Computed values

P63/mcm Ti5Si3(10-10) on Fm-3m PbS(110) / r2SCAN+rVV10 / closest atomic contact across the interface: 2.35 Å
Fm-3m Ir(110)/P21/c Bi2O3(10-1) interface / r2SCAN+rVV10 / closest atomic contact across the interface: 2.00 Å / interface dipole: 1.39 eV
P6/mmm La10Si8O3(10-10)/R-3m Sr3P2O8(0001) interface / r2SCAN+rVV10 / closest atomic contact across the interface: 2.49 Å / interface dipole: 2.51 eV
Fd-3m YRh2(111)/P63/mmc MgMoN2(0001) interface / r2SCAN+rVV10 / closest atomic contact across the interface: 2.21 Å / interface dipole: -0.628 eV
Ima2 Ba2In2O5(100) on P42/mnm MgH2(110) / r2SCAN+rVV10 / closest atomic contact across the interface: 1.01 Å
Fm-3m Ag(110)/P43212 Cu2S(101) interface / r2SCAN+rVV10 / closest atomic contact across the interface: 2.47 Å / interface dipole: -0.534 eV
Im-3m Ra(100)/R-3c Ga2O3(01-12) interface / r2SCAN+rVV10 / closest atomic contact across the interface: 2.60 Å / interface dipole: -1.69 eV
P-62m Pd2Si(10-10)/P63/mmc SrCuAs(10-10) interface / r2SCAN+rVV10 / closest atomic contact across the interface: 2.27 Å / interface dipole: 1.04 eV